compound, space group, case, method, remark, result
crystalline HfTiN₂ gate electrode on a-HfSiO₄, -, -, r²SCAN, a learned potential made the glass, Φm of the separated electrode 2.429 eV; work of adhesion Wad for rigid separation 1.499 J/m²
MnNi₃Mg₃O₈, C2/m, -, r2SCAN+U, -, bulk modulus 168 GPa
Mo₇V₂, P3̄m1, "neutral antisite Mo on the vanadium sublattice, supercell size: 36 atoms, chemical potential limit: Mo-rich", PET-OMat-S (machine-learned potential), -, defect formation energy -0.05 eV
hexagonal Hf(101̄0) deposited on cubic C(100), -, -, r2SCAN+rVV10 with HSE06 band edges, this method failed a lab check: a barrier's change between two metals on one substrate, n-SBH 3.39 eV; p-SBH 1.92 eV
amorphous Ge₂₈Si₆Sb₇Te₅₉ (at.%), -, -, r2SCAN with HSE06's shift, "a learned potential made the glass; this method failed a lab check: Tauc gap, between like materials", calculated optical band gap Eg from the Tauc plot 0.563 eV
InPt₄La₂Sb₃, P4̄m2, -, r²SCAN, -, "CIE L* 75; a* coordinate in CIELAB color space -3; b* value 6; CIE 1976 a,b chroma 7"
Pt₃RhSb₈, R3̄, -, r²SCAN, -, ⟨ε2^inter⟩ (800–2500 nm) 14
Ir₂CaSi₂, I4/mmm, -, "r2SCAN, harmonic", -, "lowest optical phonon frequency ω_opt(Γ) in r2SCAN (< 0 if imaginary) 132 cm^-1; highest optical phonon frequency at the Gamma point calculated with r2SCAN without LO/TO splitting 454 cm^-1; min. cell-doubling phonon freq. (r2SCAN, imaginary as negative) 71 cm^-1; r²SCAN minimum phonon frequency (negative if imaginary, otherwise set to 0) 0 cm^-1; maximum phonon frequency (r2SCAN) 454 cm^-1; avg. phonon freq. (DFT, r2SCAN) 235 cm^-1"
cubic ZrBaO₃, -, "interstitial O, under the most favorable growth conditions for the defect", r2SCAN with HSE06 band edges, further charges may be stable, defect formation energy at mid-gap 2.08 eV
BaCuScSe3, Cmcm, holes, r2SCAN+SOC, "The undoped crystal's own electrons and holes change the coefficient by 10 μV/K or more up to 10¹⁸ per cm³ at 900 K, and the second set's often at heavier doping and lower temperature too. Those values hang on the gap, and on giving electrons and holes the same relaxation time. r2SCAN usually makes a gap too narrow. HSE06 gives these bands a gap of 1.37 eV", maximum power factor divided by relaxation time at 300 K with a Seebeck coefficient magnitude of at least 100 μV/K 3.5 ×10¹⁰ W/(m K² s)
V₄CaO₁₀, Pmm2, ferromagnetic order, HSE, -, largest local magnetic moment (spin contribution) 0.987 μ_B
TiScO, P4/nmm, -, r²SCAN, "In frozen waves, with the same functional and other k-points, the mode nearest to the one at 277 cm⁻¹ lies at 264, so that frequency is doubtful", Δa/a0 in percent at a ΔV/V0 of 1% 0.35; percent c-axis strain at 1% volumetric strain 0.29